Simulation summary

Co$_8$Pt$_3$ (No. 12)
functional: r2SCAN
energy above the ground-state hull: 54 meV/atom
E$_{coh}$: 5.05 eV atom⁻¹
N(E$_F$): 0.79 per eV per atom
unrenormalized Sommerfeld coefficient γ$_0$: 20.6 mJ/(mol K²)
ρ: 13.06 g/cc
formation energy with SOC: -0.061 eV atom⁻¹

SrPtAu (No. 74)
functional: r2SCAN
energy above the ground-state hull: 68 meV/atom
E$_{coh}$: 4.43 eV atom⁻¹
N(E$_F$): 0.24 per eV per atom
unrenormalized Sommerfeld coefficient γ$_0$: 1.74 mJ/(mol K²)
ρ: 12.57 g/cc
formation energy with SOC: -0.788 eV atom⁻¹